{"compound": "SiGeCl4", "space_group": "Pmn21", "system": "+3% (100) biaxial strain", "method": "HSE06+D3", "cell volume per atom [Å3/atom]": 32.2}
{"compound": "lithium niobate-type ZnGeO3", "system": "holes", "method": "HSE06 + SOC", "peak τ-scaled power factor σS²/τ at 300 K [×10¹⁰ W/(m K² s)]": 22, "peak τ-scaled power factor σS²/τ at 600 K [×10¹⁰ W/(m K² s)]": 43, "peak τ-scaled power factor σS²/τ at 900 K [×10¹⁰ W/(m K² s)]": 54}
{"compound": "C2Cl3N", "space_group": "P21/c", "system": "at 1.5 GPa", "method": "r2SCAN+rVV10+SOC", "cell volume per atom [Å3/atom]": 18.2}
{"compound": "CaNaI3", "space_group": "P-6c2", "method": "r2SCAN+rVV10", "convex hull distance ΔE_hull [meV/atom]": 44, "cohesive energy per atom [eV per atom]": 3.20, "volumetric mass density [g/cc]": 3.89, "spin-orbit-corrected formation energy per atom [eV per atom]": -1.636}
{"compound": "SnAg2BaSeS3", "space_group": "P1", "system": "conduction electrons", "method": "r2SCAN + SOC", "remark": "The undoped crystal's own electrons and holes change the coefficient by 10 μV/K or more up to 10¹⁸ per cm³ at 900 K, and the second set's often at heavier doping and lower temperature too. Those values hang on the gap, and on giving electrons and holes the same relaxation time. r2SCAN usually makes a gap too narrow. HSE06 gives these bands a gap of 1.21 eV", "(PF/τ)_max (600 K, abs(S) ≥ 100 μV/K) [×10¹⁰ W/(m K² s)]": 6.1}
{"compound": "PtBeSe3", "space_group": "P3m1", "method": "r2SCAN+rVV10", "net magnetic moment μ [μB per atom]": 0.00}
{"compound": "chalcopyrite AlCuS2", "method": "derived from the RPA on formation and cohesion (on r2SCAN's orbitals)", "formation energy per sulfur atom in the random phase approximation [eV]": -2.08}
{"compound": "VGaLi2O4", "space_group": "P-1", "method": "r2SCAN+U", "net magnetic moment μ [μB per atom]": 0.00}
{"compound": "Bi4Pd6Ca", "space_group": "P-6m2", "method": "r²SCAN", "real part of the relative permittivity at 633 nm": -5.4, "imaginary part of the dielectric constant at a wavelength of 633 nm": 12}
{"compound": "O1-NiO2", "space_group": "P-3m1", "system": "Cu interstitial (Cu_i)", "method": "r2SCAN+rVV10 with HSE06 band edges", "remark": "further charges may be stable", "trap level Et − Ev (+1/+2) [eV]": 1.29, "trap depth Ec − Et (+1/+2) [eV]": 1.19}
{"compound": "amorphous Ta55Zr31Ti14 oxide", "method": "r²SCAN", "remark": "a learned potential made the glass", "static dielectric constant ε0": 19.724}
{"compound": "CsAgBr2", "space_group": "P4/nmm", "method": "r2SCAN+rVV10", "E(VB) − E(VB−1) [eV]": 0.00}
{"compound": "K2CsTe6", "space_group": "C2/m", "method": "r2SCAN+rVV10", "theoretical electronic band gap Eg with SOC included [eV]": 0.00}
{"compound": "Zn2GeO4", "space_group": "R-3", "system": "temp. 600 K", "method": "r²SCAN", "third-order anharmonic force in classically sampled thermal configurations as a percent of the harmonic force": 25, "4ph percentage of the scattering rate of heat-carrying modes": 24, "off-diagonal contribution to lattice thermal conductivity in percent": 29}
{"compound": "GeAsSe(001) [Pnna] on a ZnSiN2(010) [Pna21] substrate", "method": "r2SCAN+rVV10", "interface separation energy [J/m²]": 0.65, "shortest interatomic distance across the interface [angstrom]": 2.55, "interface dipole potential step ΔV [eV]": -1.01}
{"compound": "PbZrO3", "space_group": "P21/m", "system": "at 16 GPa", "method": "r²SCAN", "cell parameter a [angstrom]": 5.422, "b-axis length [angstrom]": 3.361, "c [angstrom]": 6.887, "volumetric mass density [g/cc]": 9.213, "mean nearest-neighbour (NN) spacing [angstrom]": 2.110, "smallest first-neighbour distance of zirconium [angstrom]": 2.061, "measured": "PbZrO3 (Pbam) at ambient pressure: density 8.3 g/cm³"}
{"compound": "Cr3Fe5Ni3MgO16", "space_group": "R3m", "method": "r2SCANh", "band gap calculated with the r2SCANh hybrid functional [eV]": 1.86, "offset of the lowest direct bandgap above the fundamental bandgap with the r2SCANh hybrid functional [eV]": 0.00}
{"compound": "WHgO4", "space_group": "I41/a", "method": "GGA-PBEsol", "theoretical smallest valence-to-conduction band gap at the same k-point [eV]": 1.924}
{"compound": "C14H18Cl4", "space_group": "P21/c", "method": "r2SCAN+rVV10", "E(VB) − E(VB−1) [eV]": 0.00}
{"compound": "NiPtGeSi", "space_group": "Pmm2", "system": "under 7.5 GPa pressure", "method": "r²SCAN", "lowest ω_opt(Γ) (< 0 if imaginary) [1/cm]": 136.2}
{"compound": "PtNi3Si2", "space_group": "P4mm", "method": "PBEsol+DMFT", "largest long-lived d-shell local moment in the paramagnetic state [Bohr magnetons]": 0.028, "largest instantaneous d-electron local moment [Bohr magnetons]": 0.979, "mass enhancement factor": 1.150}
{"compound": "UScS3", "space_group": "Cmcm", "system": "temp. 300 K", "method": "r²SCAN", "median phonon group velocity (heat-carrying modes, κ_max direction) [km s⁻¹]": 1.9, "median relaxation time of heat-carrying phonons along the highest-κ direction [ps]": 11}
{"compound": "Hf2Y2O5Se2", "space_group": "I4/mmm", "method": "r²SCAN", "cell volume per atom [Å3/atom]": 17.2}
{"compound": "Ni3Mo", "space_group": "Pm-3n", "method": "GGA-PBEsol", "bulk modulus B0 [GPa]": 251}
{"compound": "Sn4RhY2", "space_group": "Amm2", "method": "r²SCAN", "⟨q_Bader⟩(Y) [e]": 1.63, "⟨q_Bader⟩(Rh) [e]": -1.23, "⟨q_Bader⟩(Sn) [e]": -0.51}
{"compound": "(110) Rh3ZrB surface", "space_group": "Pm-3m", "system": "a half-occupied layer of Rh termination above ZrRhB", "method": "r²SCAN", "E_vac − EF [eV]": 4.02}
{"compound": "Pb2Cu2Dy", "space_group": "I4/mmm", "method": "BEEF-vdW", "remark": "doubtful: it includes the strain energy of another functional's geometry", "formation energy from the elements [eV per atom]": 0.00}
{"compound": "ZrTi3CrMn3Fe4", "space_group": "R3m", "method": "r²SCAN", "energy relative to the most stable decomposition products [meV/atom]": 57, "density of states at the Fermi energy [per eV per atom]": 0.56}
{"compound": "Al9FeLa", "space_group": "P63/mmc", "method": "r²SCAN", "imaginary part of the interband dielectric function at 0.5 eV": 85, "imaginary part of the interband dielectric function at 0.75 eV": 67, "imaginary part of the interband dielectric function at 1 eV": 58, "imaginary part of the interband dielectric function at 1.25 eV": 48, "imaginary part of the interband dielectric function at 1.5 eV": 44, "imaginary part of the interband dielectric function at 2 eV": 31}
{"compound": "ZnSr", "space_group": "P63/mmc", "method": "r2SCAN+rVV10", "Js [T]": 0.011, "electron spin polarisation at εF [%]": -1}
{"compound": "(11-20) GaPt2Mg4Si surface", "space_group": "P-6m2", "system": "4.3 Å thin film", "method": "GGA-PBEsol", "E_vac − EF [eV]": 3.96}
{"compound": "C10H16CdN6NiO2", "space_group": "C2/c", "method": "r2SCAN+rVV10", "electron DOS effective mass [m_e]": 11, "300 K effective density of conduction-band states NC [cm^-3]": 9e+20, "energy separation to the next conduction band [eV]": 0.00, "hole DOS effective mass [m_e]": 20, "Nv at 300 K [cm^-3]": 2.3e+21, "E(VB) − E(VB−1) [eV]": 0.00}